First-principles data

Calculations on Pt3Au6Zn2Hg [Cmm2] with r²SCAN yield a mean Hg–neighbor distance (12 nearest neighbors) of 2.852 Å.